When tetragonal ZrOS (P4/nmm) is calculated with r²SCAN, the total magnetic moment per formula unit is 0.00 μB.
We ran r²SCAN on SrCaSn2O6 (R3) and found that its magnetic moment is 0.00 μB per formula unit.
We ran HSE06 on HfNbO8Ti2 (No. 65) (remark: another spin order may be lower) and found that its magnetic moment is 1.00 μB/formula unit.
When B3W4 (No. 12) is calculated with r²SCAN, the net moment m per formula unit is 0.00 μ_B.
We ran r²SCAN on L10 platinum manganese and found that its magnetic moment per formula unit is 0.00 μB.
When WC-type rhenium monocarbide is calculated with r²SCAN, the net moment per formula unit is 0.00 μB.
When BiRhTe (No. 198) is calculated with r²SCANh, the net magnetic moment is 0.00 μB per formula unit.
We ran N12 on AlCu2FeS4 (No. 82) (remark: another spin order may be lower) and found that its total magnetic moment is 4.16 μB/formula unit.